Calculated properties

r2SCAN with HSE06 band edges gives interstitial Be in BeTe (F-43m) a ZPL (e⁻ capture at q = +2) of 1.52 eV, a reorganization energy for electron capture by the q = +2 defect of 0.37 eV, a luminescence band maximum for radiative capture of an electron by the defect with charge +2 of 1.16 eV and an emission bandwidth at 300 K for electron capture by a center of charge +2 of 0.33 eV.
r2SCAN with HSE06 band edges predicts that Sc on the Li site in LiScO2 (I41/amd) (remark: further charges may be stable) has an E_ZPL (hole capture, initial charge +1) of 4.82 eV, a lattice relaxation energy for hole capture by the +1 charge state of 0.80 eV, a mean phonon energy ħω for hole capture at q = +1 of 71 meV, a lower-bound estimate of the Huang–Rhys parameter S for hole trapping in charge state +1 of 11.2, a classical barrier ΔEb for non-radiative hole capture in the +1 charge state of 5.08 eV and a PL peak position for radiative hole capture by the +1 charge state of 4.03 eV.
r2SCAN with HSE06 band edges gives a Tb dopant on a Cu site in stannite-type Cu2ZnGeS4 (remark: further charges may be stable) a ZPL (e⁻ capture at q = +1) of 0.88 eV and a classical electron capture barrier for charge state +1 of 0.00 eV.
r2SCAN with HSE06 band edges predicts that Ge on the La site in LaGeBO5 (P31) has a ZPL (e⁻ capture at q = +1) of 3.87 eV, a reorganization energy for electron capture by the q = +1 defect of 1.71 eV, an average phonon energy ⟨ħω⟩ for electron trapping at a defect of charge +1 of 56 meV, a lower limit of the Huang-Rhys parameter for electron capture at q = +1 of 30.5 and a luminescence band maximum for radiative capture of an electron by the defect with charge +1 of 2.15 eV.